DFT results

compound, symmetry, system, functional, remark, result
ordered Hg0.8Zn0.2Se, R3m, "carriers: holes, per-atom: 0.1", GGA-PBEsol, -, T_c at a hole doping level of 0.1 per atom 0.0 K; superconducting transition temperature from anisotropic theory with 0.1 holes per atom 0.0 K; electron-phonon coupling constant λ at a doping of 0.1 holes per atom 0.22; ω_log at 0.1 holes/atom 5.4 meV
WZnO3F2, Cmcm, oxygen antisite on the fluorine site, r²SCAN with HSE06 band edges, -, no-phonon line energy for electron trapping by the defect in charge state 0 3.14 eV; reorganisation energy λ for electron capture by a centre of charge 0 1.67 eV; mean phonon energy ħω for electron capture at q = 0 46 meV; lower bound on the HR factor for electron capture at charge 0 36.5; classical nonradiative multiphonon (NMP) barrier for electron capture in charge state 0 0.32 eV; PL band maximum ħω_max for radiative capture of a CBM electron in charge state 0 1.46 eV
cubic K2TeBr6, Fm-3m, -, r²SCAN+rVV10, -, mass density 3.80 g/cc; formation energy ΔE_cp relative to the most competing phases 23 meV per atom; atomization energy per atom 2.60 eV/atom
SnGaPt2, P-6m2, -, r2SCAN meta-GGA, -, (ρλ)_max (worst transport axis) 16.0 ×10⁻¹⁶ Ω m²
Nb4Fe2O13, C2/m, -, r2SCAN meta-GGA, -, formation energy from the elements -2.57 eV/atom
(100) Zn4RuSc2 surface, P4/nmm, 16.7 Å thick, HSE06 hybrid DFT, -, electron work function 3.97 eV
PdS2/MoTeSe van der Waals heterostructure, -, -, r²SCAN+rVV10 with HSE06 band edges, this method failed a lab check: barrier for holes, valence-band offset (MoTeSe minus PdS2) 0.452 eV
CuPtCe2Mg4, Amm2, sheared by +1.12% between the [100] and [010] axes, mBEEF, -, net spin moment 0.32 μB/atom